Calculated properties

## hexagonal Sn2MnHf6 (space group P-62m)
r2SCAN results
slope of ln(magnetic moment) vs. ln(volume): 2.33
bulk modulus of elasticity: 105 GPa

## tetragonal FeMgSc2C (space group P4/mmm)
r2SCAN results
slope of ln(magnetic moment) vs. ln(volume): 1.93
bulk modulus of elasticity: 95.4 GPa

## orthorhombic GaCo3Y4 (space group Pmm2)
r2SCAN results
slope of ln(magnetic moment) vs. ln(volume): 1.48
bulk modulus of elasticity: 61.6 GPa

## Ag7IrF12 (space group P-1)
r2SCAN results
slope of ln(magnetic moment) vs. ln(volume): -0.20
bulk modulus of elasticity: 44.3 GPa

## rhombohedral ZnCo8Sc3 (space group R3m)
r2SCAN results
slope of ln(magnetic moment) vs. ln(volume): 0.97
bulk modulus of elasticity: 143 GPa

## trigonal AlCr2 (space group P-3m1)
r2SCAN results
slope of ln(magnetic moment) vs. ln(volume): 1.57
bulk modulus of elasticity: 108 GPa

## tetragonal AlCu2Ti3 (space group P4/mmm)
r2SCAN results
slope of ln(magnetic moment) vs. ln(volume): 0.99
bulk modulus of elasticity: 127 GPa

## cubic PtNiZrMg (space group F-43m)
r2SCAN results
slope of ln(magnetic moment) vs. ln(volume): 2.25
bulk modulus of elasticity: 145 GPa

## quadruple perovskite Mn4Cu3HoO12
r2SCAN+U results
remark: 4f moments left out
slope of ln(magnetic moment) vs. ln(volume): 0.74
bulk modulus of elasticity: 222 GPa

## tetragonal Co2YbSi2 (space group I4/mmm)
r2SCAN results
slope of ln(magnetic moment) vs. ln(volume): -1.89
bulk modulus of elasticity: 141 GPa

## hexagonal Bi2RhSc6 (space group P-62m)
r2SCAN results
slope of ln(magnetic moment) vs. ln(volume): 0.53
bulk modulus of elasticity: 74.0 GPa

## orthorhombic AgLa2Si (space group Amm2)
r2SCAN results
slope of ln(magnetic moment) vs. ln(volume): -0.09
bulk modulus of elasticity: 57.2 GPa